First-principles data

HSE06+SOC gives conduction-band electrons in monoclinic BiSe2 (C2/m) a highest power factor over relaxation time (300 K) of 4.9 ×10¹⁰ W/(m K² s), a highest power factor over relaxation time (600 K) of 14 ×10¹⁰ W/(m K² s) and a highest power factor over relaxation time (900 K) of 24 ×10¹⁰ W/(m K² s).
HSE06+SOC gives conduction-band electrons in monoclinic Sr5Ge2N6 (C2/c) a highest power factor over relaxation time (300 K) of 2.2 ×10¹⁰ W/(m K² s), a highest power factor over relaxation time (600 K) of 6.2 ×10¹⁰ W/(m K² s) and a highest power factor over relaxation time (900 K) of 10 ×10¹⁰ W/(m K² s).
r2SCAN+SOC predicts that conduction-band electrons in rhombohedral ZnPdF6 (R-3) has a highest power factor over relaxation time (300 K) of 24 ×10¹⁰ W/(m K² s), a highest power factor over relaxation time (600 K) of 35 ×10¹⁰ W/(m K² s) and a highest power factor over relaxation time (900 K) of 37 ×10¹⁰ W/(m K² s).
r2SCAN+SOC predicts that positive charge carriers (holes) in orthorhombic Sr2LaTa3O11 (Immm) has a highest power factor over relaxation time (300 K) of 9.4 ×10¹⁰ W/(m K² s), a highest power factor over relaxation time (600 K) of 18 ×10¹⁰ W/(m K² s) and a highest power factor over relaxation time (900 K) of 27 ×10¹⁰ W/(m K² s).
r2SCAN+SOC gives conduction-band electrons in orthorhombic Sr5Sn2P6 (Pbam) (remark: The undoped crystal's own electrons and holes change the coefficient by 10 μV/K or more up to 10¹⁸ per cm³ at 900 K, and the second set's often at heavier doping and lower temperature too. Those values hang on the gap, and on giving electrons and holes the same relaxation time. r2SCAN usually makes a gap too narrow. HSE06 gives these bands a gap of 1.02 eV) a highest power factor over relaxation time (300 K) of 4.5 ×10¹⁰ W/(m K² s), a highest power factor over relaxation time (600 K) of 14 ×10¹⁰ W/(m K² s) and a highest power factor over relaxation time (900 K) of 25 ×10¹⁰ W/(m K² s).
r2SCAN+SOC gives holes in Sc2Ti2O7 (C2/m) a highest power factor over relaxation time (300 K) of 25 ×10¹⁰ W/(m K² s), a highest power factor over relaxation time (600 K) of 38 ×10¹⁰ W/(m K² s) and a highest power factor over relaxation time (900 K) of 41 ×10¹⁰ W/(m K² s).
r2SCAN+SOC gives conduction-band electrons in dolomite CaMg(CO3)2 a highest power factor over relaxation time (300 K) of 7.5 ×10¹⁰ W/(m K² s), a highest power factor over relaxation time (600 K) of 21 ×10¹⁰ W/(m K² s) and a highest power factor over relaxation time (900 K) of 31 ×10¹⁰ W/(m K² s).
r2SCAN+SOC predicts that positive charge carriers (holes) in cubic Y3AlC (Pm-3m) (remark: The undoped crystal's own electrons and holes change the coefficient by 10 μV/K or more up to 10²⁰ per cm³ at 300 K, up to 10²¹ at 600 K and up to 10²¹ at 900 K, and the second set's often at heavier doping and lower temperature too. Those values, of which some even have their sign reversed, hang on the overlap, and on giving electrons and holes the same relaxation time. r2SCAN can close a real gap. HSE06 gives these bands no gap) has a highest power factor over relaxation time (300 K) of 7.7 ×10¹⁰ W/(m K² s), a highest power factor over relaxation time (600 K) of 22 ×10¹⁰ W/(m K² s) and a highest power factor over relaxation time (900 K) of 24 ×10¹⁰ W/(m K² s).
HSE06+SOC predicts that conduction-band electrons in orthorhombic Al2Se2S (Imm2) has a highest power factor over relaxation time (300 K) of 7.0 ×10¹⁰ W/(m K² s), a highest power factor over relaxation time (600 K) of 24 ×10¹⁰ W/(m K² s) and a highest power factor over relaxation time (900 K) of 47 ×10¹⁰ W/(m K² s).
HSE06+SOC predicts that conduction-band electrons in hexagonal KHgSb (P63/mmc) has a highest power factor over relaxation time (300 K) of 4.5 ×10¹⁰ W/(m K² s), a highest power factor over relaxation time (600 K) of 13 ×10¹⁰ W/(m K² s) and a highest power factor over relaxation time (900 K) of 22 ×10¹⁰ W/(m K² s).
r2SCAN+SOC predicts that holes in CaYCuSe3 (Cmcm) has a highest power factor over relaxation time (300 K) of 6.6 ×10¹⁰ W/(m K² s), a highest power factor over relaxation time (600 K) of 19 ×10¹⁰ W/(m K² s) and a highest power factor over relaxation time (900 K) of 30 ×10¹⁰ W/(m K² s).
r2SCAN+SOC predicts that conduction-band electrons in trigonal La2GeI2 (P-3m1) (remark: The undoped crystal's own electrons and holes change the coefficient by 10 μV/K or more up to 10¹⁹ per cm³ at 600 K and up to 10²⁰ at 900 K, and the second set's often at heavier doping and lower temperature too. Those values hang on the gap, and on giving electrons and holes the same relaxation time. r2SCAN usually makes a gap too narrow. HSE06 gives these bands a gap of 0.55 eV) has a highest power factor over relaxation time (300 K) of 14 ×10¹⁰ W/(m K² s), a highest power factor over relaxation time (600 K) of 34 ×10¹⁰ W/(m K² s) and a highest power factor over relaxation time (900 K) of 52 ×10¹⁰ W/(m K² s).